First-principles data

DFT-r2SCAN predicts that Y4ZrAl5 (space group P4/mmm) has an Y 4d orbital occupancy per atom of 2.2, an occupied Y 4d band centre relative to E_F of -2.16 eV, a Zr 4d orbital occupancy per atom of 3.3, an occupied Zr 4d band centre relative to E_F of -1.90 eV, an Al 3p orbital occupancy per atom of 2.2 and an occupied Al 3p band centre relative to E_F of -2.39 eV.